First-principles data

At the rev-vdW-DF2 level, WMoBi2I2 [P-6m2] shows a unit-cell volume of 154.3 Å³ and a number of atoms in the cell of 6.